Simulation summary

compound, space group, case, functional, remark, result, lab value
SrLu2S4, "Pnma, no. 62", -, r2SCAN, -, principal component of the electric field gradient at the strontium site 0.44 ×10²¹ V/m²; asymmetry parameter η of the Sr EFG tensor 0.67; magnitude of the Sr quadrupole coupling constant 3.27 MHz; highest pure quadrupole resonance frequency of strontium 0.524 MHz, -
CsCl-type NiAl, -, -, CHGNet 0.3.0 (machine-learned potential), without LO-TO splitting, top zone-centre optical mode 145 cm^-1, -
C4H4ILiO5, "P21/c, no. 14", -, r2SCAN+rVV10, -, "K/μ 2.79; P-wave velocity V_P 3.34 km s⁻¹; speed of sound (transverse waves) 1.65 km s⁻¹; mean sound speed 1.85 km s⁻¹; Debye characteristic temperature 240 K; κ_ph,min 0.70 W/(m K)", -
Na2Tl3RhF9, "P-3m1, no. 164", -, r2SCAN, -, shortest Rh–F distance 1.93 Å; shortest Na–F distance 2.25 Å; shortest Tl–F distance 2.57 Å, -
EuCr2As2(001), "I4/mmm, no. 139", "terminated by a half layer of Eu, with As beneath", r2SCAN, -, mean in-plane tensile surface stress 0.4 N/m, -
BaAg2SiSe4, I-42m, -, HISS, -, calculated bandgap energy 1.71 eV, band gap = 1.83 eV (tetragonal)
melt-quenched amorphous 74.2HfO2–19.5Y2O3–6.3Ta2O5 (mol%), -, -, r2SCAN+rVV10, a learned potential made the glass; this method failed its lab check; its conductivities tend to be low, κ_AF at 600 K 0.977 W/(m K), -
AuSnSe, Pnma, -, r2SCAN+rVV10, -, PDOS(E_F) of gold 5d orbitals per eV per atom of Au 0.12; PDOS(E_F) of tin 5s orbitals per eV per atom of Sn 0.14; PDOS(E_F) of tin 5p orbitals per eV per atom of Sn 0.22; PDOS(E_F) of selenium 4p orbitals per eV per atom of Se 0.23, -
melt-quenched amorphous 57.1SnO2–14.3In2O3–28.6ZnO (mol%), -, -, r2SCAN+rVV10, a learned potential made the glass, average Z*(In) 3.29 e; average Z*(O) -2.09 e; average Z*(Sn) 4.02 e; average Z*(Zn) 2.20 e, -
tetragonal Mo5Si3, -, "neutral silicon-site vacancy (V_Si), site 4a at 0 0 0.25, Si-rich", r2SCAN, -, unrelaxed formation energy E_f 2.72 eV; total moment difference (final − initial) 0.0 μB, -
"P63/mmc V2GaC(0001)/P63/mmc V2AlC(0001) interface, fit 2", -, -, r2SCAN+rVV10, -, ideal work of separation 5.55 J/m2; shortest film–substrate distance 2.41 Å; work function of V2GaC minus that of V2AlC -0.00255 eV, -
Rh3SnTe5, "P2/m, no. 10", -, r2SCAN, -, ⟨V_Bader⟩(Rh) 18.8 Å3; ⟨V_Bader⟩(Sn) 22.4 Å3; ⟨V_Bader⟩(Te) 26.8 Å3, -
Sc5Al2Sn, "I4/mcm, no. 140", -, r2SCAN, -, worst-axis ρ_0λ 44.5 ×10⁻¹⁶ Ω m², -
ZnFeSi2O6, C2/c, -, r2SCAN+U, -, bulk modulus 96 GPa, -
chalcopyrite CuAlSe2, -, +1.5% uniaxial strain along [110], HSE06, -, frequency of the lowest Γ-point optical mode (negative values denote imaginary frequencies) 62.21 cm^-1, -
Ca2Pt3O8, "R-3m, no. 166", -, r2SCAN+SOC, "The undoped crystal's own electrons and holes change the coefficient by 10 μV/K or more up to 10¹⁸ per cm³ at 900 K, and the second set's often at heavier doping and lower temperature too. Those values hang on the gap, and on giving electrons and holes the same relaxation time. r2SCAN usually makes a gap too narrow. HSE06 gives these bands a gap of 2.98 eV", intrinsic carrier concentration at 900 K 9e+16 per cm³, -
Ba8Ag2AsP, "C2/m, no. 12", -, PBEsol, -, cell volume per atom 48.8 A^3/atom, -
La4SnSbSe2, "P2/m, no. 10", "neutral tin-site vacancy (V_Sn), 32-atom cell", PBEsol, -, average DOS within approximately ±0.4 eV of the Fermi level 0.526 states/eV per atom, -
SrAl4O7, Pnma, -, HSE06, -, calculated min. direct gap 5.79 eV; calculated band gap with SOC 5.75 eV, "SrAl4O7 (C2/c): optical gap = 5.11 eV (powder, doped with 15% Dy3+, combustion synthesis, UV absorption)"
wolframite-type MgMoO4, P2/c, "(110) surface, 3.6 Å film", HSE06, -, average nearest-neighbor distance 1.793 Å; height difference between the highest and lowest nuclei in the film 3.313 Å; minimum distance between any two atoms 1.748 Å, -
CuPd2Te2, "Ibam, no. 72", -, r2SCAN, -, DOS at the Fermi level (SOC included) 0.55 per eV per atom, -
TaNO, "I41md, no. 109", -1.5% biaxial strain in the (001) plane, PET-MAD-S 1.6+D3(BJ) (machine-learned potential), -, frequency of the lowest Γ-point optical mode (negative values denote imaginary frequencies) 95.60 cm^-1, -
V2W4Mo3, P-3m1, -, r2SCAN, -, DOS at the Fermi level (SOC included) 0.43 per eV per atom, -
BaGa2B2O7, "R32, no. 155", -, TM, -, CBM effective mass 0.56 m_0, -